First-principles data

CaCu5-type LaNi5 [No. 191] / DFT (r2SCAN) / formation enthalpy: -0.2 eV per atom; vs observed: formation enthalpy = -157.8 kJ/mol (298 K, direct reaction calorimetry)
tetragonal Hg2GeSiSb4 [No. 82] / r2SCAN+rVV10 / formation enthalpy: 0.1 eV per atom
Rb2Ba6Sb5HO [I4/mcm] / r2SCAN+rVV10 / formation enthalpy: -1.3 eV per atom
orthorhombic Y4OS3 [No. 65] / DFT (r2SCAN) / formation enthalpy: -2.4 eV per atom
alpha-Zr / DFT (r2SCAN) / formation enthalpy: 0.0 eV per atom
BaSn2TeSe2 [P-3m1] / r2SCAN+rVV10 / formation enthalpy: -1.0 eV per atom
CdI2-type VCl2 / r2SCAN+U+rVV10 / formation enthalpy: -1.6 eV per atom; vs observed: formation enthalpy = -108 kcal/mol (298 K)
orthorhombic Mg2CuAu5 [No. 55] / DFT (r2SCAN) / formation enthalpy: -0.4 eV per atom